| Crystal | Symmetry | Method | Magnetic moment [μB/atom] |
|---|---|---|---|
| rhombohedral Rb4CrNp3S8 | R-3m | r2SCAN+rVV10 | 0.9 |